DFT-r2SCAN run on CaLaPt2P2 (P-3m1) finished: Ca 3d PDOS at EF (states/eV/Ca atom) = 0.090, La 5d PDOS at EF (states/eV/La atom) = 0.15, La 4f PDOS at EF (states/eV/La atom) = 0.040, Pt 5d PDOS at EF (states/eV/Pt atom) = 0.16, P 3p PDOS at EF (states/eV/P atom) = 0.19
DFT-r2SCAN run on Y6GeSe3S2 (C2/m) finished: Y 4d PDOS at EF (states/eV/Y atom) = 0.59, Ge 4s PDOS at EF (states/eV/Ge atom) = 0.005, Ge 4p PDOS at EF (states/eV/Ge atom) = 0.11, Se 4p PDOS at EF (states/eV/Se atom) = 0.076, S 3p PDOS at EF (states/eV/S atom) = 0.047
DFT-r2SCAN run on CuPdTi (I4mm) finished: Ti 3d PDOS at EF (states/eV/Ti atom) = 0.98, Pd 4d PDOS at EF (states/eV/Pd atom) = 0.15, Cu 3d PDOS at EF (states/eV/Cu atom) = 0.062
DFT-r2SCAN run on Hg2Er (P6/mmm) finished: Er 5d PDOS at EF (states/eV/Er atom) = 0.98, Hg 5d PDOS at EF (states/eV/Hg atom) = 0.025
DFT-r2SCAN run on IrCr3B3 (Cmcm) finished: Cr 3d PDOS at EF (states/eV/Cr atom) = 0.61, Ir 5d PDOS at EF (states/eV/Ir atom) = 0.28, B 2p PDOS at EF (states/eV/B atom) = 0.069
DFT-r2SCAN run on NiRh5Zn2B2 (P4/mbm) finished: Ni 3d PDOS at EF (states/eV/Ni atom) = 0.81, Rh 4d PDOS at EF (states/eV/Rh atom) = 0.43, Zn 3d PDOS at EF (states/eV/Zn atom) = 0.007, B 2p PDOS at EF (states/eV/B atom) = 0.11
DFT-r2SCAN run on Fe6Nb2B (I4/mmm) finished: Nb 4d PDOS at EF (states/eV/Nb atom) = 0.62, Fe 3d PDOS at EF (states/eV/Fe atom) = 0.77, B 2p PDOS at EF (states/eV/B atom) = 0.16
DFT-r2SCAN run on Pd12Mn3W (P4/mmm) finished: W 5d PDOS at EF (states/eV/W atom) = 0.98, Mn 3d PDOS at EF (states/eV/Mn atom) = 0.17, Pd 4d PDOS at EF (states/eV/Pd atom) = 0.46
r²SCAN+rVV10 run on Y2LaSe4 (Cmcm) finished: La 5d PDOS at EF (states/eV/La atom) = 0.45, La 4f PDOS at EF (states/eV/La atom) = 0.24, Y 4d PDOS at EF (states/eV/Y atom) = 0.52, Se 4p PDOS at EF (states/eV/Se atom) = 0.039
DFT-r2SCAN run on ScRh2IrB (P4/mmm) finished: Sc 3d PDOS at EF (states/eV/Sc atom) = 0.037, Rh 4d PDOS at EF (states/eV/Rh atom) = 1.01, Ir 5d PDOS at EF (states/eV/Ir atom) = 0.81, B 2p PDOS at EF (states/eV/B atom) = 0.019
DFT-r2SCAN run on SrRh2GeP (I4mm) finished: Sr 4d PDOS at EF (states/eV/Sr atom) = 0.39, Rh 4d PDOS at EF (states/eV/Rh atom) = 0.35, Ge 4s PDOS at EF (states/eV/Ge atom) = 0.032, Ge 4p PDOS at EF (states/eV/Ge atom) = 0.33, P 3p PDOS at EF (states/eV/P atom) = 0.26
DFT-r2SCAN run on Ni3Fe (I4/mmm) finished: Fe 3d PDOS at EF (states/eV/Fe atom) = 0.33, Ni 3d PDOS at EF (states/eV/Ni atom) = 1.07
DFT-r2SCAN run on Rh2MgY3 (Ibam) finished: Y 4d PDOS at EF (states/eV/Y atom) = 0.54, Rh 4d PDOS at EF (states/eV/Rh atom) = 0.13
DFT-r2SCAN run on BiAg4Sb (F-43m) finished: Ag 4d PDOS at EF (states/eV/Ag atom) = 0.035, Bi 6s PDOS at EF (states/eV/Bi atom) = 0.024, Bi 6p PDOS at EF (states/eV/Bi atom) = 0.58, Sb 5s PDOS at EF (states/eV/Sb atom) = 0.042, Sb 5p PDOS at EF (states/eV/Sb atom) = 0.57
DFT-r2SCAN run on orthorhombic TiNiSi (Pnma) finished: Ti 3d PDOS at EF (states/eV/Ti atom) = 0.22, Ni 3d PDOS at EF (states/eV/Ni atom) = 0.089, Si 3p PDOS at EF (states/eV/Si atom) = 0.029
DFT-r2SCAN run on IrSe2 (C2/m) finished: Ir 5d PDOS at EF (states/eV/Ir atom) = 0.25, Se 4p PDOS at EF (states/eV/Se atom) = 0.18
DFT-r2SCAN run on Ga2Pd5YLa (P4/mmm) finished: La 5d PDOS at EF (states/eV/La atom) = 0.46, La 4f PDOS at EF (states/eV/La atom) = 0.042, Y 4d PDOS at EF (states/eV/Y atom) = 1.11, Pd 4d PDOS at EF (states/eV/Pd atom) = 0.23, Ga 4s PDOS at EF (states/eV/Ga atom) = 0.034, Ga 4p PDOS at EF (states/eV/Ga atom) = 0.55
DFT-r2SCAN run on ordered Ta0.5Nb0.5W2Mo (P-4m2) finished: Ta 5d PDOS at EF (states/eV/Ta atom) = 0.24, Nb 4d PDOS at EF (states/eV/Nb atom) = 0.25, W 5d PDOS at EF (states/eV/W atom) = 0.34, Mo 4d PDOS at EF (states/eV/Mo atom) = 0.43
DFT-r2SCAN run on SnGaAuPdBa (P4/nmm) finished: Ba 5d PDOS at EF (states/eV/Ba atom) = 0.59, Pd 4d PDOS at EF (states/eV/Pd atom) = 0.29, Au 5d PDOS at EF (states/eV/Au atom) = 0.087, Ga 4s PDOS at EF (states/eV/Ga atom) = 0.050, Ga 4p PDOS at EF (states/eV/Ga atom) = 0.62, Sn 5s PDOS at EF (states/eV/Sn atom) = 0.043
DFT-r2SCAN run on SnNi5Ca (Pnma) finished: Ca 3d PDOS at EF (states/eV/Ca atom) = 0.19, Ni 3d PDOS at EF (states/eV/Ni atom) = 0.94, Sn 5s PDOS at EF (states/eV/Sn atom) = 0.074, Sn 5p PDOS at EF (states/eV/Sn atom) = 0.37
DFT-r2SCAN run on Co2ZrPa (Amm2) finished: Pa 6d PDOS at EF (states/eV/Pa atom) = 0.54, Pa 5f PDOS at EF (states/eV/Pa atom) = 0.65, Zr 4d PDOS at EF (states/eV/Zr atom) = 0.49, Co 3d PDOS at EF (states/eV/Co atom) = 0.39
DFT-r2SCAN run on GaHf4AsN2 (P-6m2) finished: Hf 5d PDOS at EF (states/eV/Hf atom) = 0.48, Ga 4s PDOS at EF (states/eV/Ga atom) = 0.036, Ga 4p PDOS at EF (states/eV/Ga atom) = 0.32, As 4s PDOS at EF (states/eV/As atom) = 0.016, As 4p PDOS at EF (states/eV/As atom) = 0.084, N 2p PDOS at EF (states/eV/N atom) = 0.063
r²SCAN+rVV10 run on ThSr3Te7 (Imm2) finished: Sr 4d PDOS at EF (states/eV/Sr atom) = 0.080, Th 6d PDOS at EF (states/eV/Th atom) = 0.058, Th 5f PDOS at EF (states/eV/Th atom) = 0.078, Te 5s PDOS at EF (states/eV/Te atom) = 0.005, Te 5p PDOS at EF (states/eV/Te atom) = 0.36
DFT-r2SCAN run on In8IrCa2 (P4/mmm) finished: Ca 3d PDOS at EF (states/eV/Ca atom) = 0.36, Ir 5d PDOS at EF (states/eV/Ir atom) = 0.35, In 5s PDOS at EF (states/eV/In atom) = 0.075, In 5p PDOS at EF (states/eV/In atom) = 0.27
DFT-r2SCAN run on Ca2Pt3InGa4 (P-4m2) finished: Ca 3d PDOS at EF (states/eV/Ca atom) = 0.38, Pt 5d PDOS at EF (states/eV/Pt atom) = 0.29, In 5s PDOS at EF (states/eV/In atom) = 0.045, In 5p PDOS at EF (states/eV/In atom) = 0.27, Ga 4s PDOS at EF (states/eV/Ga atom) = 0.052, Ga 4p PDOS at EF (states/eV/Ga atom) = 0.47
r²SCAN+rVV10 run on YScC (P21/m) finished: Y 4d PDOS at EF (states/eV/Y atom) = 0.60, Sc 3d PDOS at EF (states/eV/Sc atom) = 0.48, C 2p PDOS at EF (states/eV/C atom) = 0.061
DFT-r2SCAN run on Rh4MgLa2Sb3 (P-4m2) finished: La 5d PDOS at EF (states/eV/La atom) = 0.60, La 4f PDOS at EF (states/eV/La atom) = 0.076, Rh 4d PDOS at EF (states/eV/Rh atom) = 0.65, Sb 5s PDOS at EF (states/eV/Sb atom) = 0.016, Sb 5p PDOS at EF (states/eV/Sb atom) = 0.31
DFT-r2SCAN run on EuNaS2 (R-3m) finished: Eu 5d PDOS at EF (states/eV/Eu atom) = 0.040, Eu 4f PDOS at EF (states/eV/Eu atom) = 1.75, S 3p PDOS at EF (states/eV/S atom) = 0.34
DFT-r2SCAN run on MnP-type FeP finished: Fe 3d PDOS at EF (states/eV/Fe atom) = 0.16, P 3p PDOS at EF (states/eV/P atom) = 0.025
DFT-r2SCAN run on RuCoFe2P2 (Pmc2_1) finished: Fe 3d PDOS at EF (states/eV/Fe atom) = 0.78, Co 3d PDOS at EF (states/eV/Co atom) = 0.55, Ru 4d PDOS at EF (states/eV/Ru atom) = 0.77, P 3p PDOS at EF (states/eV/P atom) = 0.089
DFT-r2SCAN run on Sc4GeTe2S (P2/m) finished: Sc 3d PDOS at EF (states/eV/Sc atom) = 0.71, Ge 4s PDOS at EF (states/eV/Ge atom) = 0.004, Ge 4p PDOS at EF (states/eV/Ge atom) = 0.077, Te 5s PDOS at EF (states/eV/Te atom) = 0.004, Te 5p PDOS at EF (states/eV/Te atom) = 0.072, S 3p PDOS at EF (states/eV/S atom) = 0.035
DFT-r2SCAN run on Au3CuLa4 (Pmm2) finished: La 5d PDOS at EF (states/eV/La atom) = 0.84, La 4f PDOS at EF (states/eV/La atom) = 0.098, Cu 3d PDOS at EF (states/eV/Cu atom) = 0.058, Au 5d PDOS at EF (states/eV/Au atom) = 0.044